DFT (PBEsol) run on Cu2InAlO4 (P2/m, monoclinic), +0.5% biaxial strain in the (100) plane finished: energy relative to the unstrained structure = 0.332 meV/atom, mean in-plane stress σ∥ (positive = tensile) = 1.088 GPa
r²SCAN+rVV10 with HSE06 band edges run on Cmc21 BaMgF4(010) on Pnma SrSnO3(001) finished: valence band step from SrSnO3 to BaMgF4 = -2.53 eV, conduction band step from SrSnO3 to BaMgF4 = 3.36 eV
DFT (r2SCAN) run on Rh3IrGe4 (Pm, monoclinic) finished: reflectivity at 450 nm = 48 %, reflectivity at 550 nm = 49 %, reflectivity at 633 nm = 47 %, reflectivity at 650 nm = 47 %
DFT (r2SCAN) run on LiAcPb2Se4 (I4/mmm) finished: lowest q = 0 optical phonon frequency ν_opt (minus sign if imaginary) = -73.14 cm⁻¹
DFT (r2SCAN) run on Au4Zn5 (I4/mmm) finished: bare plasma frequency ωpl = 8.17 eV, Fermi velocity vF (rms) = 12.7 ×10⁵ m/s, ρ·λ = 9.69 ×10⁻¹⁶ Ω m², lowest plasma frequency ωp = 8.17 eV, largest intraband plasma frequency = 8.18 eV, ρ × λ (best axis) = 9.62 ×10⁻¹⁶ Ω m²
r²SCAN+rVV10, harmonic run on Ag2BeSnSe4 (I-4, tetragonal) finished: lowest Γ-point optical phonon frequency (r2SCAN, negative if imaginary) = 23 cm⁻¹, highest optical phonon frequency at the Gamma point calculated with r2SCAN without LO/TO splitting = 468 cm⁻¹, minimum r2SCAN phonon frequency at cell-doubling zone-boundary points (negative if imaginary) = 25 cm⁻¹, phonon ω_min (r2SCAN, negative if imaginary, else 0) = 0 cm⁻¹, max. phonon freq. (r2SCAN) = 488 cm⁻¹, mean phonon wavenumber at the r²SCAN level = 167 cm⁻¹
PET-OMat-S (machine-learned potential) run on CoZn8 (P-62m, hexagonal) finished: atomic volume = 14.4 Å³/atom
r²SCAN+rVV10 run on K5HBr4 (I4/mmm, tetragonal) finished: hole effective mass in the ab plane = 6.5 m_0
hybrid DFT (HSE06) run on Ca3BiI3 (Pm-3m) finished: calculated smallest valence-to-conduction band separation at the same k-point = 1.99 eV, calculated energy gap including spin-orbit interaction = 1.47 eV, calculated minimum direct band gap with spin-orbit coupling = 1.47 eV
r²SCAN+rVV10 run on CaPa2Se6 (C2/m) finished: me* along b = 9.4 m_0, conduction-band effective mass at 11° from the a axis = 12 m_0, electron effective mass along a direction 11° from the reciprocal axis c* = 25 m_0
DFT (r2SCAN) run on Ba2TmRuO6 (Fm-3m, cubic) finished: mean Bader atomic volume of barium = 22.1 Å³, mean Bader atomic volume of thulium = 11.6 Å³, mean Bader atomic volume of ruthenium = 9.6 Å³, mean Bader atomic volume of oxygen = 12.9 Å³
DFT (r2SCAN) run on Mg3ZrAu4 (P4/mmm, tetragonal) finished: average net Bader charge per Mg atom = 1.61 e, average net Bader charge per Zr atom = 1.58 e, average net Bader charge per Au atom = -1.60 e